Within DFT-r2SCAN, YGaSi (Imma) is found to have a shear modulus of 60.0 GPa, an E of 147 GPa, a negative ratio of transverse to axial strain of 0.23, a ρ_calc of 5.22 g/cm3, a bulk modulus −V(∂P/∂V) of 86.6 GPa and a universal anisotropic index of 0.27. Within DFT-r2SCAN, orthorhombic MnTaSi₂ (Immm) is found to have a C44 of 133 GPa, a C55 of 111 GPa and a C66 of 130 GPa. Interstitial H in TaI2Cl2 (Immm) (in the growth that favours it most) was studied in r²SCAN+rVV10 with HSE06 band edges (remark: further charges may be stable), where its E_form at the VBM (q = +1) equals 0.61 eV, its E_form at the VBM (q = 0) equals 1.75 eV and its E_form at the VBM (q = -1) equals 3.85 eV. cubic SnNbCo₂ (Fm-3m) was studied in DFT-r2SCAN, where its F_vib(50 K) equals 32 meV/atom, its F_vib(100 K) equals 29 meV/atom, its F_vib(200 K) equals 12 meV/atom, its F_vib(298 K) equals -15 meV/atom, its F_vib(600 K) equals -143 meV/atom and its F_vib(1000 K) equals -371 meV/atom. orthorhombic TaLu₃O₇ (C222₁) was studied in DFT-r2SCAN, where its C11 equals 207 GPa, its C12 equals 83.8 GPa, its C13 equals 118 GPa, its C22 equals 319 GPa, its C23 equals 113 GPa and its C33 equals 329 GPa. orthorhombic RhZr₂Hf (Cmcm) was studied in DFT-r2SCAN, where its intraband plasma frequency equals 3.20 eV, its v_F,rms equals 2.85 ×10⁵ m/s, its ρλ equals 15.1 ×10⁻¹⁶ Ω m², its smallest principal plasma frequency equals 2.94 eV, its highest plasma frequency ω_p in any direction equals 3.46 eV and its electrical resistivity times electron mean free path (ρ·λ) for transport along the best axis equals 14.3 ×10⁻¹⁶ Ω m². C18H26F12HgN2P2S2 (P-1) was studied in r²SCAN+rVV10, where its principal component of the electric field gradient at the sulfur site equals -20.9 ×10²¹ V/m², its S quadrupolar asymmetry parameter η_Q equals 0.67, its abs(C_Q) for S equals 35.1 MHz and its maximum sulfur nuclear quadrupole resonance (NQR) frequency equals 18.8 MHz. NdCuOTe (P4/nmm) was studied in r²SCAN+rVV10, where its ρ_calc equals 7.47 g/cm3 and its energy above the convex hull of competing phases equals 19 meV/atom. monoclinic Pt₇Sc₃Si₄ (C2/m) was studied in DFT-r2SCAN, where its C44 equals 76.1 GPa, its C55 equals 77.4 GPa, its C66 equals 84.8 GPa, its C15 equals -3.8 GPa, its C25 equals 6.4 GPa and its C35 equals 20.0 GPa. Within DFT-r2SCAN, Cs2SrCu2H6 (R-3m) is found to have an effective hole mass parallel to the ab plane of 5.1 m0 and a hole effective mass along c of 14 m0. DyCu4In (F-43m) was studied in DFT-r2SCAN, where its C11 equals 181 GPa, its C12 equals 85.9 GPa and its C44 equals 67.7 GPa. Within DFT-HSE06, C on N's site next to Ge on Si's site in beta-Si3N4 (P63/m) (remark: some electrons of C_N–Ge_Si(-3) may be the host's own) is found to have a net spin moment at charge -3 of 0 Bohr magnetons. Within r²SCAN+rVV10, monoclinic Bi₅GaAu₄ (C2/m) is found to have an intraband plasma frequency of 4.74 eV, a v_F,rms of 7.17 ×10⁵ m/s, a ρλ of 17.1 ×10⁻¹⁶ Ω m², a smallest principal plasma frequency of 4.13 eV, a highest plasma frequency ω_p in any direction of 5.18 eV and an electrical resistivity times electron mean free path (ρ·λ) for transport along the best axis of 15.1 ×10⁻¹⁶ Ω m². Within r²SCAN+rVV10, Sr2LaInSe4 (P2/m) is found to have a C11 of 74.9 GPa, a C12 of 22.0 GPa, a C13 of 35.8 GPa, a C22 of 78.9 GPa, a C23 of 34.2 GPa and a C33 of 73.4 GPa. Within DFT-r2SCAN, trigonal Mg₂CaAsP (P3m1) is found to have a C11 of 119 GPa, a C12 of 37.9 GPa, a C13 of 27.5 GPa, a C33 of 101 GPa, a C44 of 46.4 GPa and a C14 of -1.1 GPa. orthorhombic Sn₂Ni₂VSc (Pmn2₁) was studied in DFT-r2SCAN, where its shear modulus equals 67.8 GPa, its E equals 172 GPa, its negative ratio of transverse to axial strain equals 0.27, its ρ_calc equals 7.11 g/cm3, its bulk modulus −V(∂P/∂V) equals 125 GPa and its universal anisotropic index equals 0.03.